Calculated properties

At the r2SCAN level, GeV4Se4S4 (F-43m, no. 216) shows an average spin moment per V atom including induced moments of 1.53 μ_B. At the DD-RSH-CAM level, La(Ba) in BaMgTe2 (Pnma, no. 62) shows a (+/0) donor level above the valence band of 2.22 eV and a (+/0) donor level below the conduction band of 0.06 eV. At the r2SCAN level, Mg5Rh2Ag (Pbam, no. 55) shows a principal EFG component Vzz at the Rh site of 1.14 ×10²¹ V/m², a ηQ(Rh) of 0.51, a principal EFG component Vzz at the Ag site of 5.01 ×10²¹ V/m² and a ηQ(Ag) of 0.52. According to r2SCAN, La2RhZnIn (P21/m, no. 11) has a principal EFG component Vzz at the Rh site of 10.9 ×10²¹ V/m², a ηQ(Rh) of 0.91, a principal EFG component Vzz at the Zn site of -3.63 ×10²¹ V/m², a ηQ(Zn) of 0.97, a size of the Zn NMR quadrupolar coupling CQ of 10.7 MHz and a highest zero-field quadrupole resonance frequency of the Zn nuclei of 2.85 MHz. According to r2SCAN, Mg2ZnSi (Amm2) has an Im ε_inter at ħω = 3 eV of 22 and an Im ε_inter at ħω = 5 eV of 5.1. According to r²SCAN+D3(BJ), Bi3AsSe3Te3 (R3m) has a heat of formation of -0.3 eV per atom. At the HSE06 level, CsSnSbTe3 (P3m1) shows a theoretical minimum direct energy gap of 0.93 eV and a theoretical SOC-corrected band gap of 0.52 eV. According to PBEsol, Mn5Fe2Pt7 (P4/mmm) (remark: not the ground state) has a calculated density of 14.56 g/cm3, an average nearest-neighbor distance of 2.634 angstrom, a cell parameter a of 3.179 angstrom, a cell parameter along the c axis of 19.77 angstrom and a mean first-shell distance at the Pt site of 2.814 angstrom. At the r²SCAN+rVV10 level, amorphous C56H44 at 2.476 g/cm³ (remark: a learned potential made the glass; the glass is under strong stress) shows a harmonic lattice specific heat CV at 500 K of 1.56 J/g·K and a harmonic lattice specific heat CV at 600 K of 1.85 J/g·K. At the r²SCAN+rVV10 shifted to the HSE06 gap level, Li2TeCl6 (P-31m, no. 162) shows a static index of refraction (electronic only) of 2.12, an ion-clamped dielectric constant of 4.49, a refractive index at a wavelength of 589 nm of 2.24, a birefringence in the long-wavelength limit of 0.064, a 589 nm birefringence of 0.066 and a νd of 11. At the Boltzmann equation in r²SCAN level, Mn3FeS6 (R-3) shows a r2SCAN BTE coherent share of κ_lat at 300 K of 17.41 % and a mean relative phonon linewidth at 300 K (r2SCAN) of 5.2 %. At the rVV10 level, FeC4O4 (Ibam, no. 72) shows an average volume per atom of 14 Å^3/atom. At the r2SCAN level, Ba2Co2As2N (P-1, no. 2) shows a size of the Co NMR quadrupolar coupling CQ of 46.5 MHz, a highest zero-field quadrupole resonance frequency of the Co nuclei of 9.88 MHz, a principal EFG component Vzz at the As site of 5.95 ×10²¹ V/m², a ηQ(As) of 0.87, a size of the As NMR quadrupolar coupling CQ of 44.7 MHz and a highest zero-field quadrupole resonance frequency of the As nuclei of 25.0 MHz. According to r2SCAN, Pb3Sn3SeTe5 (P2/m) (remark: doubtful: the gap is so narrow that the bands may be crossed or inverted) has a theoretical lowest direct band-gap energy E_dir of 0.032 eV. According to HSE06, Cd(Ag) in AgCuCdSiS4 (I-4, no. 82) has a (+/0) donor level above the valence band of 2.08 eV and a (+/0) donor level below the conduction band of 0.03 eV. According to r2SCAN, AgZnAsO4 (I-4, no. 82) has a powder d_eff of 2.26 pm/V, a max. d_SHG (all polarizations parallel) of 3.09 pm/V and a nonlinear optical Miller delta δM of 0.154 pm/V.